First-principles data

Calculations on RbK₅As₂ in P3m1 with BEEF-vdW yield a unit-cell volume of 328.9 Å³ and a number of formula units Z of 1.
Calculations on ordered Mg$_{0.5}$Zn$_{0.5}$SnP$_{1.5}$Sb$_{0.5}$ in P1, #1 with r²SCAN0+SOC yield a conventional cell volume of 204.0 Å³, a number of atoms in the cell of 8 and a volume per atom of 25.50 Å³.
Calculations on BaAlV2O8 in P-3m1 with DFT (r2SCAN) yield a cell volume of 180.0 Å³ and a number of atoms in the cell of 12.
With DFT (r2SCAN), we obtain for EuAl$_2$Si$_2$O$_8$ in P$\bar{3}$, #147 a cell volume of 177.8 Å³ and a number of atoms in the cell of 13.